Rh<sub>3</sub>Ag<sub>2</sub>In in No. 123 / SevenNet-0 (machine-learned potential) / unit cell volume: 99.21 Å³ / number of atoms in the cell: 6 / volume per atom: 16.53 Å³
InAl<sub>3</sub>P<sub>2</sub>Sb<sub>2</sub> in No. 115 / PBEsol / volume of the conventional unit cell (8 atoms): 206.3 Å³ / volume per atom: 25.79 Å³
Hg<sub>4</sub>SeSPo<sub>2</sub> in No. 82 / optB88-vdW / unit-cell volume: 555.1 Å³ / number of formula units Z: 2
La<sub>3</sub>ScGe<sub>3</sub> in No. 187 / PBE / unit cell volume: 204.7 Å³ / number of atoms in the cell: 7 / volume per atom: 29.24 Å³
ScInN<sub>2</sub> in No. 123 / PET-OMat-S (machine-learned potential) / volume of the conventional unit cell: 49.31 Å³ / number of formula units Z: 1
RhPt2Sn in P4/mmm / optB88-vdW / unit cell volume (4 atoms): 65.30 Å³ / volume per atom: 16.33 Å³
C<sub>32</sub>H<sub>36</sub>N<sub>8</sub>O<sub>2</sub>Tl<sub>2</sub> in No. 2 / r²SCAN+rVV10 / unit-cell volume (80 atoms): 761.6 Å³
Pb<sub>2</sub>ZnN<sub>2</sub> in No. 139 / PBEsol / unit cell volume (10 atoms): 178.5 Å³
Lu<sub>3</sub>TiSn<sub>2</sub>N<sub>2</sub> in No. 156 / HSE06 / volume of the conventional unit cell: 142.2 Å³ / number of atoms in the cell: 8 / volume per atom: 17.77 Å³
Cd3Sn3BiAs2Sb3 in Cm / HSE06 / unit-cell volume (24 atoms): 795.9 Å³
La<sub>2</sub>Al<sub>2</sub>Ge in No. 63 / r2SCAN / unit cell volume: 517.8 Å³ / number of formula units Z: 4
Cs<sub>3</sub>As<sub>5</sub>O<sub>9</sub> in No. 157 / r²SCAN+rVV10 / unit-cell volume (17 atoms): 369.4 Å³ / volume per atom: 21.73 Å³
NbSn2S2Se4 in P3m1 / rev-vdW-DF2 / volume of the unit cell (9 atoms): 206.4 Å³
YNi<sub>2</sub>Al<sub>10</sub> in No. 63 / r2SCAN / volume of the conventional unit cell (52 atoms): 807.0 Å³
KCu3O2(AsO4)2 in C2/m / r2SCAN / conventional cell volume: 421.1 Å³ / number of atoms in the cell: 32
WFePt<sub>2</sub> in No. 123 / EAM (force field) / unit cell volume: 58.68 Å³ / number of atoms in the cell: 4
KAg<sub>3</sub>TiSe<sub>4</sub> in No. 215 / r²SCAN+rVV10 / volume of the conventional unit cell (9 atoms): 255.5 Å³
NiGe2 in Pnnm / HSE06 / cell volume: 91.24 Å³ / number of atoms in the cell: 6
TaWZr<sub>2</sub>C<sub>4</sub> in No. 25 / r2SCAN / volume of the conventional unit cell: 97.32 Å³ / number of formula units Z: 1 / volume per atom: 12.17 Å³
TmCuO<sub>2</sub> in No. 156 / r2SCAN / unit cell volume (4 atoms): 51.80 Å³
V<sub>3</sub>Fe<sub>5</sub>Zn<sub>2</sub> in No. 166 / r2SCAN / conventional cell volume (hexagonal axes, 30 atoms): 379.8 Å³
TiRh<sub>5</sub> in No. 65 / optB88-vdW / unit cell volume: 170.2 Å³ / number of formula units Z: 2 / volume per atom: 14.18 Å³
TiPtS3Se in P3m1 / LDA / unit cell volume: 109.6 Å³ / number of formula units Z: 1
ferroelectric sodium nitrite / BEEF-vdW / volume of the unit cell: 112.8 Å³ / number of atoms in the cell: 8
V<sub>2</sub>WO<sub>8</sub> in No. 19 / r²SCAN+U / unit cell volume (44 atoms): 635.8 Å³
Ni<sub>2</sub>AgAl<sub>2</sub> in No. 166 / PET-OMat-S (machine-learned potential) / unit cell volume (hexagonal axes): 207.7 Å³ / number of atoms in the cell: 15 / volume per atom: 13.85 Å³
SnGe<sub>5</sub>As<sub>4</sub> in No. 12 / r2SCAN / cell volume V: 1131 Å³ / number of formula units Z: 4
SiGe in No. 119 / PBEsol / unit cell volume: 66.87 Å³ / number of formula units Z: 2
Hf<sub>3</sub>Zr<sub>3</sub>O<sub>2</sub> in No. 150 / PBEsol / volume of the unit cell: 136.3 Å³ / number of formula units Z: 1
Pd<sub>8</sub>Cu in No. 139 / GFN1-xTB (tight binding) / conventional cell volume (18 atoms): 278.9 Å³
ScAlN<sub>2</sub> in No. 156 / PET-OMAD-S (machine-learned potential) / unit cell volume: 49.02 Å³ / number of formula units Z: 1 / volume per atom: 12.26 Å³
La<sub>2</sub>Rh<sub>2</sub>Ga in No. 71 / r2SCAN / unit cell volume: 220.6 Å³ / number of formula units Z: 2